{"compound": "YVOSe2", "space_group": "C2/m", "system": "pressure: 5 GPa", "method": "HISS", "max. atomic spin moment m_s [μ_B]": 1.909}
{"compound": "KMgCoCl6", "space_group": "P312", "method": "r2SCAN+U+rVV10", "Bader volume averaged over K sites [Å^3]": 21.6, "Bader volume averaged over Mg sites [Å^3]": 5.4, "Bader volume averaged over Co sites [Å^3]": 8.7, "Bader volume averaged over Cl sites [Å^3]": 30.1}
{"compound": "Sc2P", "space_group": "P4/nmm", "method": "HSE06", "remark": "without LO-TO splitting", "highest optical phonon frequency at Γ [cm^-1]": 327}
{"compound": "Ni4Cu", "space_group": "Immm", "method": "r2SCAN", "calculated E_g [eV]": 0.00}
{"compound": "NiFe4Te4", "space_group": "I4/m", "method": "r2SCAN", "average volume per atom [Å³/atom]": 19.9}
{"compound": "Cu2Mg(PO4)2", "space_group": "P-1", "method": "r2SCAN+U", "net magnetization [μB per atom]": 0.00}
{"compound": "Ca3Ag2Ga9", "space_group": "Immm", "method": "OFR2", "mass per unit volume [g/cm³]": 6.09, "DOS at the Fermi level [per eV per atom]": 0.18}
{"compound": "beta′-MoO3", "system": "[010], [001] shear strain component = +6.75%", "method": "r2SCAN", "total (electronic + ionic) dielectric constant": 35.9, "experimental value": "unstrained MoO3 (Pnma): static permittivity = 35 (298 K)"}
{"compound": "ordered Rb1.5K0.5AgP", "space_group": "Pm", "system": "neutral antisite K on the Rb sublattice (site 1 of 3), 32 atoms per supercell", "method": "LDA", "calculated widest gap in the density of states around E_F [eV]": 1.090, "calculated gap between the highest occupied and lowest unoccupied levels [eV]": 1.090}
{"compound": "Ti4P3 in contact with aluminum nitride (000-1)", "method": "r2SCAN with HSE06 band edges", "remark": "this method failed its lab check", "electron Schottky barrier [eV]": 1.89, "hole Schottky barrier [eV]": 3.72}
{"compound": "Cs3Na2Al3TiF18", "space_group": "Cm", "method": "HSE06", "calculated lowest direct bandgap [eV]": 6.73}
{"compound": "Li2NiRh2O6", "space_group": "C2/m", "method": "r2SCAN+U", "net magnetization [μB per atom]": 0.00}